First-principles data

crystal & symmetry & case & method & result \\
\hline
vanadium(IV) oxide (VO2) & Pbcn, no. 60 & double counting: fixed, kelvin: 300 & PBEsol+DMFT at 300 K with a fixed double counting & percentage of magnetic-ion-derived states at the poorer edge of the DMFT gap Eg, reported as 0 if Eg is zero or set by a wide band 0.0 % \\
LaNi8 & R-3m, no. 166 & double counting: fixed, kelvin: 600 & PBEsol+DMFT at 600 K with a fixed double counting & percentage of magnetic-ion-derived states at the poorer edge of the DMFT gap Eg, reported as 0 if Eg is zero or set by a wide band 0.0 % \\
Li4CoTiO6 & P2/m, no. 10 & u: 7.1, double counting: following, kelvin: 600 & PBEsol+DMFT at 600 K with U = 7.1 eV & percentage of magnetic-ion-derived states at the poorer edge of the DMFT gap Eg, reported as 0 if Eg is zero or set by a wide band 74 % \\
MnIr2 & Pnma, no. 62 & double counting: fixed, kelvin: 600 & PBEsol+DMFT at 600 K with a fixed double counting & percentage of magnetic-ion-derived states at the poorer edge of the DMFT gap Eg, reported as 0 if Eg is zero or set by a wide band 0.0 % \\
β-manganese(II) orthogermanate & - & double counting: following, kelvin: 600 & PBEsol+DMFT at 600 K & percentage of magnetic-ion-derived states at the poorer edge of the DMFT gap Eg, reported as 0 if Eg is zero or set by a wide band 0.0 % \\
BiCoF6 & P42/mcm, no. 132 & double counting: following, kelvin: 600 & PBEsol+DMFT at 600 K & percentage of magnetic-ion-derived states at the poorer edge of the DMFT gap Eg, reported as 0 if Eg is zero or set by a wide band 95 % \\
CsVF3 & P63/mmc, no. 194 & double counting: following, kelvin: 600 & PBEsol+DMFT at 600 K & percentage of magnetic-ion-derived states at the poorer edge of the DMFT gap Eg, reported as 0 if Eg is zero or set by a wide band 87 % \\
cobalt silicofluoride (CoSiF6) & R-3, no. 148 & double counting: following, kelvin: 1200 & PBEsol+DMFT at 1200 K & percentage of magnetic-ion-derived states at the poorer edge of the DMFT gap Eg, reported as 0 if Eg is zero or set by a wide band 85 % \\
Fe4BN4 & I-4, no. 82 & double counting: fixed, kelvin: 600 & PBEsol+DMFT at 600 K with a fixed double counting & percentage of magnetic-ion-derived states at the poorer edge of the DMFT gap Eg, reported as 0 if Eg is zero or set by a wide band 0.0 %; mean long-time local moment on iron in dynamical mean-field theory 1.4 Bohr magnetons \\
Fe6Rh2N & Cmmm & double counting: fixed, kelvin: 600 & PBEsol+DMFT at 600 K with a fixed double counting & percentage of magnetic-ion-derived states at the poorer edge of the DMFT gap Eg, reported as 0 if Eg is zero or set by a wide band 0.0 %; mean long-time local moment on iron in dynamical mean-field theory 2.3 Bohr magnetons \\
Mn8Al7Si9 & P4mm, no. 99 & double counting: fixed, kelvin: 600 & PBEsol+DMFT at 600 K with a fixed double counting & percentage of magnetic-ion-derived states at the poorer edge of the DMFT gap Eg, reported as 0 if Eg is zero or set by a wide band 0.0 %; mean long-time local moment on manganese in dynamical mean-field theory 0.3 Bohr magnetons \\
chromic bromide (CrBr3) & R-3, no. 148 & double counting: following, kelvin: 600 & PBEsol+DMFT at 600 K & percentage of magnetic-ion-derived states at the poorer edge of the DMFT gap Eg, reported as 0 if Eg is zero or set by a wide band 60 %; mean long-time local moment on chromium in dynamical mean-field theory 3.1 Bohr magnetons \\
RbCuF4 & I4/mcm, no. 140 & double counting: following, kelvin: 600 & PBEsol+DMFT at 600 K & percentage of magnetic-ion-derived states at the poorer edge of the DMFT gap Eg, reported as 0 if Eg is zero or set by a wide band 37 % \\
Co2ReO6 & P42nm, no. 102 & double counting: following, kelvin: 600 & PBEsol+DMFT at 600 K & percentage of magnetic-ion-derived states at the poorer edge of the DMFT gap Eg, reported as 0 if Eg is zero or set by a wide band 11 % \\
Li4NiCuN2 & P6/mmm & double counting: following, kelvin: 1200 & PBEsol+DMFT at 1200 K & percentage of magnetic-ion-derived states at the poorer edge of the DMFT gap Eg, reported as 0 if Eg is zero or set by a wide band 54 % \\
LaMnSi & P4/nmm, no. 129 & double counting: fixed, kelvin: 600 & PBEsol+DMFT at 600 K with a fixed double counting & percentage of magnetic-ion-derived states at the poorer edge of the DMFT gap Eg, reported as 0 if Eg is zero or set by a wide band 0.0 % \\
Sr3Cr2O5 & Immm, no. 71 & double counting: following, kelvin: 600 & PBEsol+DMFT at 600 K & percentage of magnetic-ion-derived states at the poorer edge of the DMFT gap Eg, reported as 0 if Eg is zero or set by a wide band 63 % \\
Fe2NiGa & F-43m & double counting: fixed, kelvin: 600 & PBEsol+DMFT at 600 K with a fixed double counting & percentage of magnetic-ion-derived states at the poorer edge of the DMFT gap Eg, reported as 0 if Eg is zero or set by a wide band 0.0 %; mean long-time local moment on iron in dynamical mean-field theory 1.9 Bohr magnetons \\
Bi2CoFeO6 & P4mm & double counting: following, kelvin: 600 & PBEsol+DMFT at 600 K & percentage of magnetic-ion-derived states at the poorer edge of the DMFT gap Eg, reported as 0 if Eg is zero or set by a wide band 0.0 % \\
CoNi & P-6m2, no. 187 & double counting: fixed, kelvin: 600 & PBEsol+DMFT at 600 K with a fixed double counting & percentage of magnetic-ion-derived states at the poorer edge of the DMFT gap Eg, reported as 0 if Eg is zero or set by a wide band 0.0 % \\